{"formula": "YRu3Si2", "sg": "P6/mmm", "xc": "DFT (PBEsol)", "total magnetic moment per formula unit [μB]": 0.00}